DFT results

Compound; Symmetry; Functional; Result
Mg₂CaS₃; Immm; PET-OMAD-S (machine-learned potential); "unit cell volume 228.9 Å³; number of formula units Z 2; volume per atom 19.07 Å³"
Cr₂Mo; Fd-3m; GGA-PBEsol; "unit cell volume 304.7 Å³; number of atoms in the cell 24"
AlRh₅Ti₂; Pbam; r²SCAN; cell volume (16 atoms) 222.9 Å³
CaZn3Ga; I4mm; MACE-MPA-0 (machine-learned potential); "unit cell volume 194.7 Å³; number of atoms in the cell 10"
Zn₂Mg₅Ca; Immm; r²SCAN; conventional cell volume (Z = 2) 355.5 Å³
SnSiO₄; P2; GGA-PBEsol; "unit cell volume (18 atoms) 251.8 Å³; volume per atom 13.99 Å³"
Nb₂C; Pbcn; MACE-MPA-0 (machine-learned potential); "conventional cell volume 169.1 Å³; number of formula units Z 4"
NiCoZrSi₂; I-4m2; PET-OMat-S (machine-learned potential); "cell volume V 136.5 Å³; number of atoms in the cell 10"
KLaSiS4; P21; r²SCAN; "volume of the conventional unit cell 368.2 Å³; number of atoms in the cell 14; volume per atom 26.30 Å³"
TiY₂O₅; Cmcm; MACE-MPA-0 (machine-learned potential); "volume of the conventional unit cell 477.8 Å³; number of atoms in the cell 32"
ZrHfC; C2/m; GGA-PBEsol; "cell volume V 196.1 Å³; number of atoms in the cell 12; volume per atom 16.34 Å³"
CdSiN₂; R3m; PBE+D3(BJ); unit cell volume (hexagonal axes, 12 atoms) 146.4 Å³